First-principles data

PBEsol+D3(BJ) run on Au2ZnSiS4 (I-4) finished: volume of the unit cell = 312.1 Å³, number of formula units Z = 2, volume per atom = 19.51 Å³
PBEsol run on CaMgHfGe2 (Cmmm) finished: volume of the unit cell (Z = 4) = 406.0 Å³, volume per atom = 20.30 Å³